[DFT-r2SCAN] W2C (space group P-31m) (remark: without LO-TO splitting): highest zone-center phonon frequency = 728 cm⁻¹
[DFT-r2SCAN] CaBiO3 (space group R3), at 600 kelvin: lattice thermal conductivity within one 100 nm grain (a) = 1.8 W/(m K), lattice thermal conductivity within one 100 nm grain (b) = 1.8 W/(m K), lattice thermal conductivity within one 100 nm grain (c) = 1.5 W/(m K)
[DFT-PBEsol] TaV3Ni4 (space group Pmm2): formation energy = -0.18 eV per atom
[PET-OMat-S (machine-learned potential)] TaNb2W3C3 (space group P3m1): lowest optical phonon at the zone centre (negative if imaginary) = 47.56 cm⁻¹
[DFT-r2SCAN] In5GaTeSe5, sheet (remark: doubtful): ionization potential = 5.96 eV
[DFT-r2SCAN] Hf6Zn5In (space group Immm): states at the Fermi level = 0.52 per eV per atom
[DFT-r2SCAN] MgPt2Si2 (space group C2/m), (11-2) surface: work function = 4.31 eV
[DFT-r2SCAN] FeSn3 (space group Cmce): computed band gap = 0.00 eV
[DFT-HSE06] Cs3ScBi2 (space group Ibam): computed band gap = 0.93 eV
[r2SCAN+rVV10] RbCrP2Se5S2 (space group C2): bulk over shear modulus = 2.06, longitudinal sound speed = 3.11 km/s, transverse sound speed = 1.69 km/s, mean sound speed = 1.89 km/s, Debye temperature = 188 K, minimum lattice thermal conductivity = 0.41 W/(m K)
[DFT-r2SCAN] CuAs2O6 (space group C2/c): net magnetic moment = 0.00 μB per atom
[DFT-r2SCAN] Zr4SnB2N2(10-12) (space group P-6m2): surface energy = 1.84 J/m²
[r2SCAN+rVV10 shifted to the HSE06 gap] TeS2 (space group R-3m): refractive index at 589 nm (across c) = 5.42, refractive index at 589 nm (along c) = 4.03
[r2SCAN with HSE06 band edges] Ca9CdO10 (space group C2/m), substitutional Li impurity at the Cd site (Li_Cd) (remark: further charges may be stable): zero phonon line (electron capture at charge 0) = 4.18 eV, relaxation energy (electron capture at charge 0) = 0.90 eV, mean phonon energy (electron capture at charge 0) = 52 meV, lower bound on the Huang Rhys factor (electron capture at charge 0) = 17.4, classical barrier to nonradiative capture (electron capture at charge 0) = 2.97 eV, emission peak if radiative (electron capture at charge 0) = 3.28 eV
[DFT-r2SCAN] Hf4CdC3 (space group P6_3/mmc): bulk modulus = 163 GPa
[DFT-r2SCAN] TmTiGe (space group P4/nmm): interband ε2 (3 eV) = 12, interband ε2 (5 eV) = 8.0
[r2SCAN+rVV10] CsMnAs (space group P4/nmm): computed band gap = 1.02 eV
[DFT-r2SCAN] ZrW4Mo5 (space group P4/mmm): nearest neighbours (W–Mo) = 2.70 Å, nearest neighbours (Zr–Mo) = 2.88 Å
[r2SCAN+rVV10] Nb3WTe6Se2 (space group Imm2): states at the Fermi level = 0.37 per eV per atom
[DFT-r2SCAN] Ag2Ru2O7 (space group C2/m): electron density of states mass = 6.6 m_e, effective density of conduction states at 300 K = 4.3e+20 per cm³, distance to the next conduction band of its spin = 0.01 eV, hole mass = 2.4 m_e, hole density of states mass = 5.5 m_e, effective density of valence states at 300 K = 3.2e+20 per cm³
[DFT-r2SCAN] MnCo2Al3 (space group P4/mmm): largest spin moment within a sphere = 2.78 μB
[r2SCAN with HSE06 band edges] HgCd2O3 (space group R-3m), vacancy on the Hg sublattice (V_Hg) (remark: further charges may be stable): zero phonon line (electron capture at charge +2) = 0.97 eV, classical barrier to nonradiative capture (electron capture at charge +2) = 0.04 eV
[DFT-PBEsol] ZrSnS2Se2 (space group Cc): lattice constant a = 10.40 Å, lattice constant b = 10.83 Å, lattice constant c = 7.339 Å, density = 4.894 g/cm³, mean distance to the nearest neighbour = 2.565 Å, β of the conventional cell = 134.8 °
[r2SCAN+SOC] AgCuAl2Se4 (space group I-42m) (remark: The undoped crystal's own electrons and holes change the coefficient by 10 μV/K or more up to 10¹⁸ per cm³ at 900 K, and the second set's often at heavier doping and lower temperature too. Those values hang on the gap, and on giving electrons and holes the same relaxation time. r2SCAN usually makes a gap too narrow. HSE06 gives these bands a gap of 1.68 eV): undoped conductivity over relaxation time (600 K) = 0.00017 ×10¹⁸ per Ω m s, undoped conductivity over relaxation time (900 K) = 0.011 ×10¹⁸ per Ω m s
[DFT-r2SCAN] Mg2Pd4SnSb (space group R-3m): electrons per atom (filled shells, Pd 4d) = 9.5, band centre from the Fermi level (filled shells, Pd 4d) = -3.39 eV, electrons per atom (filled shells, Sn 5s) = 1.4, band centre from the Fermi level (filled shells, Sn 5s) = -8.36 eV, electrons per atom (filled shells, Sn 5p) = 3.2, band centre from the Fermi level (filled shells, Sn 5p) = -3.72 eV
[r2SCAN with HSE06 band edges] MgAl2TiO6 (space group R3), antisite Al on the Ti sublattice (Al_Ti), growth conditions giving the lowest defect formation energy: formation energy with Fermi level at valence band top (charge +2) = 0.99 eV, formation energy with Fermi level at valence band top (charge -1) = 2.84 eV
[r2SCAN+U+rVV10 shifted to the HSE06 gap] CsSrVI6 (space group C2): computed onset above band gap = 0.05 eV, onset of direct absorption at 10 per μm = 3.56 eV, direct absorption at 589 nm = 0.00 per μm, efficiency of an ideal solar cell 0.5 μm thick by direct absorption = 18.6 %
[DFT-HSE06] AgCu3TiS4 (space group P-43m): computed least direct gap = 2.73 eV, density = 4.55 g/cm³, energy above competing phases = -28 meV/atom
[DFT-r2SCAN] ordered In0.5Ga0.5As, Zr hopping between interstitial positions, ordered zinc-blende, charge state +2: migration barrier (within the (0 0 1) plane) = 1.07 eV
[r2SCAN+rVV10] PbTe2 (space group Pa-3), neutral vacancy on the Te sublattice (V_Te), Te-rich conditions: unrelaxed formation energy = 1.34 eV, change of net moment = 0.0 μB
[r2SCAN+rVV10] film of FeS2(100) (Pa-3) on Ca2ZnN2(001) (I4/mmm): work of separation = 0.70 J/m², shortest distance across = 3.01 Å, interface dipole = 2.31 eV
[HSE06+SOC] BiSbS3 (space group Pnma), holes: Seebeck coefficient at 900 K (doping 1e+18 per cm³) = 754 μV/K, Seebeck coefficient at 900 K (doping 1e+19 per cm³) = 569 μV/K, Seebeck coefficient at 900 K (doping 1e+20 per cm³) = 371 μV/K, Seebeck coefficient at 900 K (doping 1e+21 per cm³) = 180 μV/K